r²SCAN+D3(BJ) run on S4 Sn1 W1 (Cm, No. 8) finished: mean distance from the Sn site to its 6 nearest neighbours = 2.649 Å